r²SCAN, harmonic gives Cs2ZrSeCl4 (No. 99) an ω_upper/ω_lower of the lowest phonon gap (r2SCAN, 1 if none) of 1, a phonon zero-point energy computed with the r2SCAN functional of 22.6 meV/atom and a vib. entropy (298 K, r2SCAN) of 363.2 J/(mol K).
PBEsol predicts that Nb3W (No. 225) has an isotropically averaged linear thermal expansion coefficient (TEC) at 300 K of 6.376 ×10⁻⁶ K⁻¹, a heat-capacity-weighted average of the mode Grüneisen parameters at 300 K of 1.732, a Cp(300 K) of 98.08 J/(mol K) and an entropy S at T = 298.15 K of 132.24 J/(mol K).
PET-MAD, harmonic (on a structure that the potential relaxed and DFT didn't) gives C (P63/mmc) an edge ratio ν_high/ν_low of the lowest-lying vibrational band gap predicted by an ML potential (1 for a gapless spectrum) of 1, a zero-point energy from a machine-learned potential of 169.4 meV/atom, a harmonic lattice entropy at 298 K from ML force field phonons of 6.5 J/(mol K) and a harmonic phonon heat capacity at 298 K calculated with a machine-learned potential of 8.6 J/(mol K). Measurements on C (diamond, Fd-3m) find a heat capacity of 6.11 J/(mol K) (298 K). Measurements on C (phase not stated) find a standard entropy of 5.74 J/(mol K) (element's reference state).
r²SCAN, harmonic predicts that lithium tetrathiophosphate (Li3PS4) (No. 121) has an ω_upper/ω_lower of the lowest phonon gap (r2SCAN, 1 if none) of 1.08, a phonon zero-point energy computed with the r2SCAN functional of 54.1 meV/atom and a vib. entropy (298 K, r2SCAN) of 186.4 J/(mol K).